Computed values

When trigonal Ca2CuSe3 (space group P3m1) is calculated with DFT-r2SCAN, the net moment per formula unit is 0.00 μB.

We ran DFT-r2SCAN on orthorhombic rubidium stannate (Rb2SnO3) (space group Cmcm) and found that its total spin moment is 0.00 μB per formula unit.

We ran DFT-r2SCAN on tetragonal PbMgCdO4 (space group P4_122) and found that its total magnetization is 0.00 μB per formula unit.

When tetragonal Co2NiAg (space group P4mm) is calculated with DFT-PBEsol (remark: another spin order may be lower), the magnetic moment is 3.74 μB per formula unit.

We ran r2SCAN+rVV10 on tetragonal Ag2BeGeTe4 (space group I-4) and found that its total magnetic moment per formula unit is 0.00 μB.

We ran DFT-r2SCAN on tetragonal W3B2 (space group I4_1/amd) and found that its total spin moment is 0.00 μB per formula unit.

We ran rSCAN on hexagonal TaCo (space group P-6m2) (remark: another spin order may be lower) and found that its magnetic moment is 1.28 μB/formula unit.

When orthorhombic MnCo5Ga6 (space group Immm) is calculated with DFT-PBEsol (remark: other calculations of this phase find no net moment), the total magnetic moment is 0.79 μB per formula unit.